Simulation summary

Compound, Space group, System, Method, Remark, Result, measured
Mn3Fe(100) slab, "Immm, No. 71", -, DFT (r2SCAN), -, vacuum work function 3.82 eV, -
Hf3BN, "R3m, No. 160", -, r²SCAN+D3(BJ)-ATM, -, DOS within ~0.2 eV of EF 0.562 states/eV per atom, -
HfCu2P2, "P-3m1, No. 164", "v_Cu[0], Cu-rich growth conditions", DFT (r2SCAN), -, formation energy 0.27 eV, -
ZrGeSb, P4/nmm, -, DFT (r2SCAN), -, directionally averaged linear thermal expansion coefficient αL at 100 K 7.6 ppm/K; directionally averaged linear thermal expansion coefficient αL at 200 K 10.2 ppm/K; directionally averaged linear thermal expansion coefficient αL at room temperature 10.8 ppm/K; directionally averaged linear thermal expansion coefficient αL at 400 K 11.1 ppm/K; directionally averaged linear thermal expansion coefficient αL at 500 K 11.2 ppm/K; directionally averaged linear thermal expansion coefficient αL at 700 K 11.3 ppm/K, -
SrMnIrSi2, "I-4m2, No. 119", -, r²SCAN + spin-orbit coupling, -, spin magnetization 0.35 T, -
Y5Bi3, "P63/mcm, No. 193", -, r²SCAN+rVV10, -, N(EF) 0.61 per eV per atom, -
CuIn4SnS8, "R3m, No. 160", -, DFT (r2SCAN), -, copper 3d density of states at the Fermi energy per eV per copper atom 0.089; indium 5s density of states at the Fermi energy per eV per indium atom 0.042; indium 5p density of states at the Fermi energy per eV per indium atom 0.026; tin 5s density of states at the Fermi energy per eV per tin atom 0.69; tin 5p density of states at the Fermi energy per eV per tin atom 0.031; sulfur 3p density of states at the Fermi energy per eV per sulfur atom 0.15, -
K3NdV2O8, "P21/m, No. 11", -, DFT (r2SCAN), elastically unstable, single-crystal elastic constant C46 -3.5 GPa, -
Na2TlCeI6, "R3, No. 146", -, r²SCAN+U, -, formation energy -1.42 eV/atom, -
BaMg3Ga2, "Immm, No. 71", -, DFT (r2SCAN), -, real part of the dielectric function at 633 nm 2.6; imaginary part of the dielectric constant at a wavelength of 633 nm 32, -
AlN (aluminium nitride), "F-43m, No. 216", -, DFT (r2SCAN), -, square root of the per-axis mean-square displacement (MSD) of Al at 0 K 0.041 Å; square root of the per-axis mean-square displacement (MSD) of N at 0 K 0.047 Å, -
Ca3Zn2Ga, "P-3m1, No. 164", -, DFT (r2SCAN), -, DOS within ~0.4 eV of EF 0.534 states/eV per atom, -
Ag3Al, "I4/mmm, No. 139", -, DFT (r2SCAN), -, ε2 at 0.5 eV excluding the intraband (Drude) term 7.2; ε2 at 0.75 eV excluding the intraband (Drude) term 15; ε2 at 1 eV excluding the intraband (Drude) term 9.5; ε2 at 1.25 eV excluding the intraband (Drude) term 6.2; ε2 at 1.5 eV excluding the intraband (Drude) term 6.8; ε2 at 2 eV excluding the intraband (Drude) term 7.3, -
Ru2Al3, P-3m1, -, DFT (r2SCAN), -, phonon-limited basal-plane resistivity at room temperature 18.38 μΩ-cm; e-ph resistivity at room temperature (I ∥ c) 29.07 μΩ-cm; e-ph coupling constant 0.254; electron MFP at room temperature 9.669 nm, -
C10H5Cl4NS2, "P21, No. 4", -, r²SCAN+rVV10 shifted to the HSE06 gap, -, RI at 589 nm (29° from the c axis) 1.69; refractive index along the b axis at 589 nm 1.99; RI at 589 nm (vibration direction 40° from a) 2.17, -
ErYO2(SeO4), P21/m, -, r²SCAN+rVV10, -, atomic volume 12.8 A^3/atom, -
Dy2Al3Si2, "C2/m, No. 12", -, DFT (r2SCAN), "metallic, and in good metals electrons carry most of the heat", electronic thermal conductivity κe at room temperature estimated using the Wiedemann-Franz law 47 W/m·K; B/G ratio 1.30; P-wave velocity VP 5.73 km s⁻¹; transverse sound velocity 3.53 km s⁻¹; mean sound velocity vm 3.89 km s⁻¹; Debye temperature 436 K; minimum lattice thermal conductivity 1.0 W/m·K, -
Tm2Fe12P7, P-6, -, DFT (r2SCAN), -, formation energy -0.57 eV/atom, -
Pd4PtSn10, "R-3m, No. 166", -, DFT (r2SCAN), -, worst-axis resistivity scaling figure of merit ρ0 × λ 18.8 ×10⁻¹⁶ Ω m², -
La6Mg23N, "Fm-3m, No. 225", -, DFT (r2SCAN), -, atomic volume 25.4 A^3/atom, -
Sc4Mo2In3C3, "C2/c, No. 15", -, DFT (r2SCAN), -, N(EF) 0.34 per eV per atom, -
luzonite-type InGa3P4, -, positive charge carriers (holes), r²SCAN + spin-orbit coupling, -, Seebeck coefficient at room temperature and a carrier concentration of 1e+18 cm⁻³ 520 μV K⁻¹; Seebeck coefficient at room temperature and a carrier concentration of 1e+19 cm⁻³ 326 μV K⁻¹; Seebeck coefficient at room temperature and a carrier concentration of 1e+20 cm⁻³ 158 μV K⁻¹; Seebeck coefficient at room temperature and a carrier concentration of 1e+21 cm⁻³ 46 μV K⁻¹, -
wurtzite gallium monoarsenide, -, Mg_Ga, r²SCAN with HSE06 band edges, -, E(0/-1) - E_VBM 0.04 eV; E_CBM - E(0/-1) 1.31 eV, "GaAs (F-43m): defect level above the valence band = 28.4 meV (for Mg, acceptor, Ga site); GaAs (zincblende, F-43m): defect level above the valence band = 0.028 eV (for Mg, acceptor)"
In2O3, C2/m, -, r²SCAN + spin-orbit coupling, -, VB spin splitting 0.00 meV; k-linear spin-splitting coefficient of the valence band 0.00 eV Å; energy separation of the spin-split conduction bands 0.00 meV; conduction band spin splitting parameter αc 0.00 eV Å, -
Ca6SnO8, "Fm-3m, No. 225", O_i, r²SCAN with HSE06 band edges, -, E(-1/-2) - E_VBM 4.04 eV; E_CBM - E(-1/-2) 0.86 eV, -
La2O2Te (lanthanum oxytelluride), "I4/mmm, No. 139", (103) facet, band alignment in G0W0 (on r²SCAN's bands), about 2.0 eV more on a face of like energy, surface G₀W₀ ionization energy (IE) of the lowest-energy facet 5.08 eV; surface G0W0 electron affinity 1.75 eV, -
Ti2Ni5Rh, Pbam, -, DFT (r2SCAN), -, spontaneous magnetization 0.068 T; spin polarization ratio at the Fermi level -70 %, -
Ag3Br2Cl3, "Cm, No. 8", -, r²SCAN+rVV10 shifted to the HSE06 gap, -, ion-clamped dielectric constant 28.8; Δn (long-wavelength limit) 5.765; refractive-index anisotropy at 589 nm 1.369; energy at which direct absorption first reaches 1 per micrometre 0.44 eV; calculated excess of the optical onset over the energy gap 0.05 eV, -
amorphous Al0.38Ge0.35Hf0.27O1.81, -, -, DFT (r2SCAN), a learned potential made the glass, static dielectric constant ε0 10.4, -
Ca2Ti2O5Se2, C2/m, -, DFT (r2SCAN), -, average partial charge on calcium by Bader partitioning 1.53 e; average partial charge on titanium by Bader partitioning 2.32 e; average partial charge on oxygen by Bader partitioning -1.24 e; average partial charge on selenium by Bader partitioning -0.75 e, -
Al2TaNbO8, "Cm, No. 8", (100) plane strained biaxially by -3%, revTPSS, doubtful, directionally averaged hole effective mass (harmonic mean) 3.311 m₀, -
Sr3CrTi2O9, "C2/m, No. 12", -, r²SCAN+U, -, atomic volume 11.7 A^3/atom, -